DFT results

When Cr1 F4 Na3 [Pm-3m] is calculated with r2SCAN+U, the volume of the unit cell is 102.3 Å³, the number of atoms in the cell is 8 and the volume per atom is 12.79 Å³.